First-principles data

PBEsol gives GaBiS₂ (P2/c, monoclinic) a lowest optical-branch frequency at the BZ center (negative for an imaginary mode) of 29.16 1/cm.

PBEsol predicts that ordered Sn₀.₅Ge₀.₅ (C2/m, monoclinic) (at a pressure of 4 GPa) has a lowest optical-branch frequency at the BZ center (negative for an imaginary mode) of 33.32 1/cm.

LDA predicts that La3InS (Pm-3m) has a lowest optical-branch frequency at the BZ center (negative for an imaginary mode) of 37.36 1/cm.

PET-OMAD-S (machine-learned potential) predicts that ordered In₀.₈Ga₀.₂As₀.₈Sb₀.₂ (I4̄m2, tetragonal) (-0.75% (001) biaxial strain) has a lowest optical-branch frequency at the BZ center (negative for an imaginary mode) of 34.39 1/cm.

PBE0 gives Zn₂SnO₄ (Cmmm, orthorhombic) a lowest optical-branch frequency at the BZ center (negative for an imaginary mode) of 78.82 1/cm.

PET-OMat-S (machine-learned potential) predicts that Mg₂YBiO₆ (R3, rhombohedral) has a lowest optical-branch frequency at the BZ center (negative for an imaginary mode) of 157.8 1/cm.

r²SCAN gives Fr₂CuAgTiS₄ (C222, orthorhombic) (uniaxial [010] strain of -1%) a lowest optical-branch frequency at the BZ center (negative for an imaginary mode) of 22.31 1/cm, an average ε_∞ of 4.907 and a zero-frequency electronic refractive index (directional average) of 2.215.

HSE06 gives Zr₂Ag₃Ge (Pmm2, orthorhombic) a lowest optical-branch frequency at the BZ center (negative for an imaginary mode) of 46.16 1/cm.